Computed values

When YScNi (P21/m, No. 11) is calculated with DFT (r2SCAN), the ħω_p is 2.17 eV, the RMS Fermi velocity is 1.91 ×10⁵ m/s, the bulk resistivity × electron mean free path is 21.7 ×10⁻¹⁶ Ω m², the ω_p,min is 1.61 eV, the max. plasma freq. is 2.96 eV and the product of bulk resistivity and mean free path (ρ_0λ) along the optimal axis is 11.9 ×10⁻¹⁶ Ω m².
We ran DFT (r2SCAN) on Sc5AgGa4 (P4/mmm, No. 123) and found that its ħω_p is 2.83 eV, its RMS Fermi velocity is 3.02 ×10⁵ m/s, its bulk resistivity × electron mean free path is 22.7 ×10⁻¹⁶ Ω m², its ω_p,min is 1.80 eV, its max. plasma freq. is 3.23 eV and its product of bulk resistivity and mean free path (ρ_0λ) along the optimal axis is 17.6 ×10⁻¹⁶ Ω m².